Within r2SCAN, O₅PTc (C2/c) is found to have a conduction-band effective mass of 3.90 m_e. As₃Be₄Cs (P4/mmm) (+3% uniaxial strain along [001], other dimensions held) was studied in PBEsol, where its conduction-band effective mass equals 0.37 m_e. Within rMS-RPBEl, C₇H₇NO₂Se₄ (P2₁/c) (remark: doubtful) is found to have a conduction-band effective mass of 3.51 m_e. Within r2SCAN+rVV10, Ba2Bi2Se5 (P-3m1) is found to have a conduction-band effective mass of 0.34 m_e.